Computed values

Crystal  Symmetry  Theory  CO adsorption energy (HSE06) [eV]
As4Cs4NiPt (100) surface  No. 58  the study of adsorption in HSE06 (starting from r²SCAN's structures)  -0.49